First-principles data

r²SCAN+rVV10 run on Pm3̄m TiRu(100)/Ccce AuSn₄(010) finished: interfacial work of separation = 3.44 J m⁻², minimum distance across the interface d_min = 2.70 angstrom, work function difference (film minus the substrate) = -0.38 eV